Simulation summary

Q: What does r2SCAN+rVV10 give for C20H20N2O8 (#2)?
A: The volume per atom is 9 Å3/atom.

Q: What does r²SCAN give for SnCu6Pd12 (#148)?
A: The volume per atom is 14 Å3/atom.